Calculated properties

Q: What does r2SCAN give for La2Pt6SnSi (Pmmn, no. 59)?
A: The E_above_hull is 57 meV per atom, the crystal binding energy relative to isolated atoms is 6.01 eV per atom, the N(E_F) is 0.53 per eV per atom, the unenhanced Sommerfeld coefficient γ is 12.4 mJ/(mol K²), the ρ is 12.7 g/cm³ and the formation enthalpy with spin-orbit coupling is -0.986 eV per atom.

Q: What does r2SCAN+rVV10 give for CsAmTe2 (R-3m, no. 166)?
A: The E_above_hull is 12 meV per atom, the crystal binding energy relative to isolated atoms is 3.54 eV per atom, the N(E_F) is 0.76 per eV per atom, the unenhanced Sommerfeld coefficient γ is 7.20 mJ/(mol K²), the ρ is 6.41 g/cm³ and the formation enthalpy with spin-orbit coupling is -1.457 eV per atom.

Task: estimate the r2SCAN+rVV10 result for PdGeTe4 (Cmc21).
Answer: E_above_hull 47 meV per atom, crystal binding energy relative to isolated atoms 3.24 eV per atom, N(E_F) 0.33 per eV per atom, unenhanced Sommerfeld coefficient γ 4.62 mJ/(mol K²), ρ 6.72 g/cm³ and formation enthalpy with spin-orbit coupling -0.147 eV per atom

Task: estimate the r2SCAN result for SrMnCoAs2 (I-4m2, no. 119).
Answer: E_above_hull 47 meV per atom, crystal binding energy relative to isolated atoms 3.82 eV per atom, N(E_F) 0.13 per eV per atom, unenhanced Sommerfeld coefficient γ 1.55 mJ/(mol K²) and ρ 5.72 g/cm³

Q: What does r2SCAN give for Ba2LaIrO6 (C2/m, no. 12)?
A: The E_above_hull is 0.0 meV per atom, the crystal binding energy relative to isolated atoms is 5.75 eV per atom, the N(E_F) is 0.34 per eV per atom, the unenhanced Sommerfeld coefficient γ is 8.1 mJ/(mol K²), the ρ is 7.40 g/cm³ and the formation enthalpy with spin-orbit coupling is -2.551 eV per atom.

Q: What does r2SCAN+rVV10 give for AgCu2TeSe4 (I-42m)?
A: The E_above_hull is 92 meV per atom, the crystal binding energy relative to isolated atoms is 3.13 eV per atom, the N(E_F) is 0.63 per eV per atom, the unenhanced Sommerfeld coefficient γ is 11.84 mJ/(mol K²), the ρ is 5.79 g/cm³ and the formation enthalpy with spin-orbit coupling is -0.036 eV per atom.

Q: What does r2SCAN give for SmIrSb (Pnma, no. 62) (remark: 4f levels left out)?
A: The E_above_hull is 0.0 meV per atom, the N(E_F) is 0.46 per eV per atom, the unenhanced Sommerfeld coefficient γ is 3.27 mJ/(mol K²), the ρ is 11.72 g/cm³ and the formation enthalpy with spin-orbit coupling is -1.007 eV per atom.

Q: What does r2SCAN give for Mg3MnAu12 (P4/mmm, no. 123)?
A: The E_above_hull is 27 meV per atom, the crystal binding energy relative to isolated atoms is 3.43 eV per atom, the N(E_F) is 0.28 per eV per atom, the unenhanced Sommerfeld coefficient γ is 10.7 mJ/(mol K²), the ρ is 15 g/cm³ and the formation enthalpy with spin-orbit coupling is -0.351 eV per atom.

Task: estimate the r2SCAN result for Mg2In3Sn2 (P-1, no. 2).
Answer: E_above_hull 100 meV per atom, crystal binding energy relative to isolated atoms 2.46 eV per atom, N(E_F) 0.42 per eV per atom, unenhanced Sommerfeld coefficient γ 6.93 mJ/(mol K²), ρ 6.03 g/cm³ and formation enthalpy with spin-orbit coupling -0.011 eV per atom

Q: What does r2SCAN give for RhInSn2 (Cmcm, no. 63)?
A: The E_above_hull is 127 meV per atom, the crystal binding energy relative to isolated atoms is 3.84 eV per atom, the N(E_F) is 0.36 per eV per atom, the unenhanced Sommerfeld coefficient γ is 3.44 mJ/(mol K²), the ρ is 8.78 g/cm³ and the formation enthalpy with spin-orbit coupling is -0.247 eV per atom.

Q: What does r2SCAN give for Mg8Au2Ga3 (Cmmm)?
A: The E_above_hull is 57 meV per atom, the crystal binding energy relative to isolated atoms is 2.51 eV per atom, the N(E_F) is 0.33 per eV per atom, the unenhanced Sommerfeld coefficient γ is 10.1 mJ/(mol K²), the ρ is 4.89 g/cm³ and the formation enthalpy with spin-orbit coupling is -0.285 eV per atom.

Task: estimate the r2SCAN result for CaNi2Sn (Pmma, no. 51).
Answer: E_above_hull 44 meV per atom, crystal binding energy relative to isolated atoms 3.99 eV per atom, N(E_F) 0.78 per eV per atom, unenhanced Sommerfeld coefficient γ 7.32 mJ/(mol K²), ρ 6.31 g/cm³ and formation enthalpy with spin-orbit coupling -0.334 eV per atom

Q: What does r2SCAN give for IrCuZnGa (F-43m, no. 216)?
A: The E_above_hull is 75 meV per atom, the crystal binding energy relative to isolated atoms is 4.08 eV per atom, the N(E_F) is 0.37 per eV per atom, the unenhanced Sommerfeld coefficient γ is 3.48 mJ/(mol K²), the ρ is 12.15 g/cm³ and the formation enthalpy with spin-orbit coupling is -0.232 eV per atom.

Task: estimate the r2SCAN result for La7Fe2Zn (P4/mbm, no. 127).
Answer: E_above_hull 132 meV per atom, crystal binding energy relative to isolated atoms 3.77 eV per atom, N(E_F) 0.83 per eV per atom, unenhanced Sommerfeld coefficient γ 19.5 mJ/(mol K²) and ρ 6.24 g/cm³

Q: What does r2SCAN give for Y5Ru3Ga2 (I2_13, no. 199)?
A: The E_above_hull is 0.0 meV per atom, the crystal binding energy relative to isolated atoms is 5.05 eV per atom, the N(E_F) is 0.57 per eV per atom, the unenhanced Sommerfeld coefficient γ is 13.4 mJ/(mol K²) and the ρ is 6.70 g/cm³.

Q: What does r2SCAN give for Pt6Cu5Sn (Immm)?
A: The E_above_hull is 1 meV per atom, the crystal binding energy relative to isolated atoms is 5.00 eV per atom, the N(E_F) is 0.40 per eV per atom, the unenhanced Sommerfeld coefficient γ is 11.3 mJ/(mol K²), the ρ is 15.77 g/cm³ and the formation enthalpy with spin-orbit coupling is -0.236 eV per atom.

Q: What does r2SCAN give for La2In3Si2 (C2/m, no. 12)?
A: The E_above_hull is 60 meV per atom, the crystal binding energy relative to isolated atoms is 4.07 eV per atom, the N(E_F) is 0.35 per eV per atom, the unenhanced Sommerfeld coefficient γ is 5.74 mJ/(mol K²) and the ρ is 6.47 g/cm³.

Task: estimate the r2SCAN result for MgIr2Zn6 (R-3m).
Answer: E_above_hull 96 meV per atom, crystal binding energy relative to isolated atoms 2.97 eV per atom, N(E_F) 0.26 per eV per atom, unenhanced Sommerfeld coefficient γ 5.58 mJ/(mol K²), ρ 10.61 g/cm³ and formation enthalpy with spin-orbit coupling -0.210 eV per atom

Q: What does r2SCAN give for Ba2PdPt2 (Immm, no. 71)?
A: The E_above_hull is 38 meV per atom, the crystal binding energy relative to isolated atoms is 4.69 eV per atom, the N(E_F) is 0.28 per eV per atom, the unenhanced Sommerfeld coefficient γ is 3.25 mJ/(mol K²), the ρ is 10.16 g/cm³ and the formation enthalpy with spin-orbit coupling is -0.753 eV per atom.

Q: What does r2SCAN give for CaPdAl (P-62m, no. 189)?
A: The E_above_hull is 52 meV per atom, the crystal binding energy relative to isolated atoms is 3.96 eV per atom, the N(E_F) is 0.48 per eV per atom, the unenhanced Sommerfeld coefficient γ is 3.36 mJ/(mol K²) and the ρ is 4.77 g/cm³.

Q: What does r2SCAN give for LaMg15 (P-6m2, no. 187)?
A: The E_above_hull is 77 meV per atom, the crystal binding energy relative to isolated atoms is 1.83 eV per atom, the N(E_F) is 0.43 per eV per atom, the unenhanced Sommerfeld coefficient γ is 16.2 mJ/(mol K²) and the ρ is 2.17 g/cm³.

Task: estimate the r2SCAN result for LaZnIn3 (I-4m2, no. 119).
Answer: E_above_hull 102 meV per atom, crystal binding energy relative to isolated atoms 2.92 eV per atom, N(E_F) 0.28 per eV per atom, unenhanced Sommerfeld coefficient γ 3.30 mJ/(mol K²) and ρ 7.16 g/cm³

Task: estimate the r2SCAN result for Ba2Au3Zn (Fmmm, no. 69).
Answer: E_above_hull 0.0 meV per atom, crystal binding energy relative to isolated atoms 3.35 eV per atom, N(E_F) 0.67 per eV per atom, unenhanced Sommerfeld coefficient γ 9.48 mJ/(mol K²), ρ 9.14 g/cm³ and formation enthalpy with spin-orbit coupling -0.709 eV per atom

Q: What does r2SCAN give for Zr6IrAu (I4/mmm, no. 139)?
A: The E_above_hull is 85 meV per atom, the crystal binding energy relative to isolated atoms is 5.98 eV per atom, the N(E_F) is 0.69 per eV per atom, the unenhanced Sommerfeld coefficient γ is 13.04 mJ/(mol K²), the ρ is 9.33 g/cm³ and the formation enthalpy with spin-orbit coupling is -0.396 eV per atom.

Q: What does r2SCAN give for BaZn5Ga7 (Imm2, no. 44)?
A: The E_above_hull is 129 meV per atom, the crystal binding energy relative to isolated atoms is 2.34 eV per atom, the N(E_F) is 0.31 per eV per atom, the unenhanced Sommerfeld coefficient γ is 9.5 mJ/(mol K²) and the ρ is 6.67 g/cm³.

Q: What does r2SCAN give for La2Ta2O5Se2 (I4/mmm, no. 139)?
A: The E_above_hull is 125 meV per atom, the crystal binding energy relative to isolated atoms is 6.72 eV per atom, the N(E_F) is 0.28 per eV per atom, the unenhanced Sommerfeld coefficient γ is 7.4 mJ/(mol K²), the ρ is 7.44 g/cm³ and the formation enthalpy with spin-orbit coupling is -2.813 eV per atom.

Task: estimate the r2SCAN result for Ca4Au5Sn3 (Cm).
Answer: E_above_hull 9 meV per atom, crystal binding energy relative to isolated atoms 3.72 eV per atom, N(E_F) 0.36 per eV per atom, unenhanced Sommerfeld coefficient γ 10.1 mJ/(mol K²), ρ 8.76 g/cm³ and formation enthalpy with spin-orbit coupling -0.793 eV per atom

Task: estimate the r2SCAN result for Ag2Au2Zn3 (C2/m).
Answer: E_above_hull 25 meV per atom, crystal binding energy relative to isolated atoms 2.57 eV per atom, N(E_F) 0.26 per eV per atom, unenhanced Sommerfeld coefficient γ 4.27 mJ/(mol K²), ρ 11.97 g/cm³ and formation enthalpy with spin-orbit coupling -0.145 eV per atom

Task: estimate the r2SCAN result for Y10FeCd3 (P6_3/mmc, no. 194).
Answer: E_above_hull 15 meV per atom, crystal binding energy relative to isolated atoms 3.67 eV per atom, N(E_F) 0.79 per eV per atom, unenhanced Sommerfeld coefficient γ 26.2 mJ/(mol K²) and ρ 5.39 g/cm³

Q: What does r2SCAN+U give for TlNi2IrO6 (R3)?
A: The E_above_hull is 84 meV per atom, the N(E_F) is 0.18 per eV per atom, the unenhanced Sommerfeld coefficient γ is 4.2 mJ/(mol K²), the ρ is 9.04 g/cm³ and the formation enthalpy with spin-orbit coupling is -0.982 eV per atom.

Task: estimate the r2SCAN+U result for Mn3Sb(PO4)6 (R3, no. 146).
Answer: E_above_hull 42 meV per atom, N(E_F) 0.34 per eV per atom, unenhanced Sommerfeld coefficient γ 26.9 mJ/(mol K²), ρ 3.44 g/cm³ and formation enthalpy with spin-orbit coupling -2.114 eV per atom

Q: What does r2SCAN give for ZrTiSi2Se2 (P4mm, no. 99)?
A: The E_above_hull is 13 meV per atom, the crystal binding energy relative to isolated atoms is 5.19 eV per atom, the N(E_F) is 0.13 per eV per atom, the unenhanced Sommerfeld coefficient γ is 1.80 mJ/(mol K²) and the ρ is 5.40 g/cm³.